{"compound": "Zr5Ru4In", "space_group": "P4/mmm", "method": "r²SCAN", "volume [Å³/atom]": 18}
{"compound": "MgRb3H5", "space_group": "I4/mcm, tetragonal", "method": "r²SCAN", "gap slope with pressure [meV/GPa]": -49.1, "calculated gap slope with log volume [eV]": 0.69, "calculated least direct gap slope with log volume [eV]": 1.16, "hydrostatic bulk modulus [GPa]": 14.0}
{"compound": "ScRbHBP2O9", "space_group": "P-1, triclinic", "method": "r²SCAN shifted to the HSE06 gap", "refractive index at 589 nm (at 27° from b)": 1.60, "refractive index at 589 nm (at 34° from c)": 1.61, "refractive index at 589 nm (at 17° from a)": 1.62}
{"compound": "Ga2Al4P3As3", "space_group": "Pmm2", "method": "TASK", "calculated smallest direct gap [eV]": 2.264}
{"compound": "Ba2OS", "space_group": "R-3m, rhombohedral", "method": "r²SCAN+rVV10", "bulk modulus [GPa]": 58}
{"compound": "Bi10Te3", "space_group": "R-3m, rhombohedral", "method": "r²SCAN+rVV10", "density [g/cm³]": 8.94, "energy above competing phases [meV/atom]": 6, "cohesive energy [eV/atom]": 2.64, "states at Fermi level [per eV per atom]": 0.06}
{"compound": "C17H14ClNO2", "space_group": "P-1, triclinic", "method": "r²SCAN with spin–orbit coupling", "r2SCAN gap with the coupling [eV]": 2.77}
{"compound": "Sr4MgGa", "space_group": "C2/c", "method": "r²SCAN", "field gradient Vzz (Mg) [×10²¹ V/m²]": -0.67, "field gradient's asymmetry (Mg)": 0.23, "quadrupole coupling size (Mg) [MHz]": 3.22, "highest NQR line (Mg) [MHz]": 0.957, "field gradient Vzz (Ga) [×10²¹ V/m²]": 9.24, "field gradient's asymmetry (Ga)": 0.33}
{"compound": "La2CaSe4", "space_group": "P2/m, monoclinic", "system": "at T = 300 K", "method": "r²SCAN+rVV10", "lattice thermal conductivity [W/(m K)]": 2.9, "isotopically pure lattice thermal conductivity [W/(m K)]": 3.0, "lattice thermal conductivity in 100 nm grains [W/(m K)]": 2.1, "lattice thermal diffusivity [mm²/s]": 2.3, "isochoric heat capacity [MJ/(m³ K)]": 1.28, "heat capacity weighted anharmonic linewidth percent of frequency": 1.5}
{"compound": "Ni3CoMn2Sc2", "space_group": "Fmmm, orthorhombic", "method": "r²SCAN", "lowest optical phonon at the zone centre (negative if imaginary) [cm⁻¹]": 83.37}
{"compound": "Ca4AsPO", "space_group": "I4mm, tetragonal", "method": "r²SCAN", "remark": "signs depend on the cell's orientation", "piezoelectric stress coefficient (e15) [C/m²]": 0.00, "piezoelectric stress coefficient (e31) [C/m²]": -0.05, "piezoelectric stress coefficient (e33) [C/m²]": 0.98}
{"compound": "BaCoSb2", "space_group": "Cmcm", "method": "r²SCAN+rVV10", "sizes of spin moments (with spin-orbit coupling, Co) [μB]": 1.20}